First-principles data

PtAs2O2 [R-3m, rhombohedral] by r2SCAN+rVV10 → volume of the conventional unit cell (hexagonal axes, 15 atoms) 244.3 Å³
ScAlO3 (scandium orthoaluminate) [Cm, monoclinic] by MACE-MPA-0 (machine-learned potential) → cell volume (20 atoms) 220.6 Å³, volume per atom 11.03 Å³
Li3Ba2TaN4 (lithium barium tantalum nitride) [C2/c, monoclinic] by r2SCAN → cell volume V (40 atoms) 616.8 Å³, volume per atom 15.42 Å³
Ga2Y3N5 (gallium yttrium nitride) [C2/m, monoclinic] by SevenNet-l3i5 (machine-learned potential) → volume of the conventional unit cell 265.4 Å³, number of formula units Z 2, volume per atom 13.27 Å³
Fe5Pt2Pd2Ni intermetallic [P4mm, tetragonal] by EAM (force field) → unit cell volume (10 atoms) 126.9 Å³
alpha-copper(I) gallium oxide by PET-MAD-S 1.6 (machine-learned potential) → conventional cell volume (hexagonal axes, Z = 3) 130.9 Å³
AgBiS2 [R-3m] by vdW-DF-cx → volume of the unit cell (hexagonal axes, Z = 3) 262.6 Å³
RbCuCrTe2 [I-4m2] by MACE-MPA-0 (machine-learned potential) → cell volume V 293.9 Å³, number of atoms in the cell 10, volume per atom 29.39 Å³
Pt5In [P-62m] by r2SCAN → volume of the conventional unit cell 95.87 Å³, number of atoms in the cell 6
MgBeGe2As4 [I-4, tetragonal] by HISS → unit cell volume (Z = 2) 349.5 Å³
ZrTiZn4 intermetallic [F-43m, cubic] by PET-OMat-S (machine-learned potential) → cell volume 384.5 Å³, number of formula units Z 4, volume per atom 16.02 Å³
Zr12Si8SeS3 [Pmm2, orthorhombic] by r2SCAN → unit cell volume 430.8 Å³, number of formula units Z 1, volume per atom 17.95 Å³
KNbF6 [P42/mcm] by PBE → volume of the conventional unit cell (Z = 2) 289.4 Å³
Pb2HfNbO6 (lead hafnium niobium oxide) [P4/mmm, tetragonal] by PBEsol → unit cell volume (10 atoms) 135.2 Å³, volume per atom 13.52 Å³
ZnGaAsS [Pmm2] by r2SCAN+rVV10 → unit cell volume (4 atoms) 84.40 Å³
Hg5ZnS2Te4 [P3m1, trigonal] by r2SCAN → unit-cell volume 372.4 Å³, number of atoms in the cell 12
C5H3BrOS [P21/c, monoclinic] by rVV10 → cell volume 584.6 Å³, number of formula units Z 4, volume per atom 13.29 Å³
AuBS2 [P3m1, trigonal] by PBE → volume of the unit cell (Z = 1) 65.62 Å³, volume per atom 16.40 Å³
FeNiF4 (iron nickel fluoride) [Cmmm, orthorhombic] by PBE → conventional cell volume 144.2 Å³, number of atoms in the cell 12
Na2GdAgI6 [R3] by PBE+U → conventional cell volume (hexagonal axes) 1161 Å³, number of formula units Z 3
NiF3 (nickel(III) fluoride) [R-3, rhombohedral] by r2SCANh → unit cell volume (hexagonal axes, Z = 6) 255.4 Å³, volume per atom 10.64 Å³
ScPt2Cu intermetallic [P4/mmm, tetragonal] by r2SCAN → volume of the unit cell 60.24 Å³, number of atoms in the cell 4
Ca2AgIn intermetallic [Amm2, orthorhombic] by PBEsol → unit-cell volume (8 atoms) 219.8 Å³
Sc7Si2Te2 [Imm2, orthorhombic] by r2SCAN → volume of the conventional unit cell (22 atoms) 488.0 Å³, volume per atom 22.18 Å³